DFT results

Q: What does MVS give for CrPd9Ag2 [P4/mmm] (spins ferromagnetic) (remark: doubtful)?
A: The total magnetic moment per atom is 0.29 μB/atom.

Q: What does r²SCAN give for WC-type vanadium monocarbide?
A: The total magnetic moment per atom is 0.41 μB/atom.

Q: What does r²SCAN give for rhombohedral Fe8Nb3Zr [#160]?
A: The total magnetic moment per atom is 1.40 μB/atom.

Q: What does HSE give for Mg3BeSe4 [I-42m]?
A: The total magnetic moment per atom is 0.00 μB/atom.

Q: What does r²SCAN give for Ti8Cu3Zn [P4/mmm]?
A: The total magnetic moment per atom is 0.00 μB/atom.

Task: estimate the r²SCAN+U+rVV10 result for tetragonal Cl4Cs2V [#139].
Answer: total magnetic moment per atom 0.00 μB/atom

Q: What does r²SCAN give for orthorhombic AlMnSc [#74]?
A: The total magnetic moment per atom is 0.00 μB/atom.

Q: What does r²SCAN+rVV10 give for Pb5O4 [P4/n]?
A: The total magnetic moment per atom is 0.00 μB/atom.

Q: What does r²SCAN give for tetragonal ZrOS [P4/nmm]?
A: The total magnetic moment per atom is 0.00 μB/atom.

Q: What does PBE0 give for monoclinic AuO2Sr [#12]?
A: The total magnetic moment per atom is 0.00 μB/atom.

Task: estimate the AM05 result for Mn6FeCoNi4 [I4/mmm].
Answer: total magnetic moment per atom 2.04 μB/atom

Task: estimate the r²SCAN result for Ba2SrMnO6 [Fm-3m].
Answer: total magnetic moment per atom 0.10 μB/atom